First-principles data

At the r2SCAN+rVV10 level, Ta3W4GeSi13 (space group C2) shows a total magnetic moment of 0.00 μB/formula unit.

According to r2SCAN+U+rVV10, MgMnWBr7 (space group P2) has a total magnetic moment of 0.00 μB/formula unit.

According to DFT (r2SCAN), GaAl4N5 (space group P2_1) has a total magnetic moment of 0.00 μB/formula unit.

At the DFT (r2SCAN) level, V5C3H2 (space group R-3m) shows a total magnetic moment of 0.00 μB/formula unit.